Calculated properties

| Formula | Space group | Functional | Remark | Result |
|---|---|---|---|---|
| SrTiSb | I4/mmm | SevenNet-l3i5 (machine-learned potential) | doubtful: it relaxed to a cell whose proportions differ from the given one's by over 8% | unit cell volume (Z = 4) 365.4 Å³ |
| europium nickel silicide (EuNi2Si2) | #139 | LDA+U | - | unit cell volume (Z = 2) 151.7 Å³ |
| Bi2TeSSe | Pm | MACE-MPA-0+D3(BJ) (machine-learned potential) | - | unit-cell volume (10 atoms) 293.9 Å³ |
| rocksalt barium oxide | #225 | r²SCAN | - | volume of the conventional unit cell (Z = 4) 170.4 Å³ |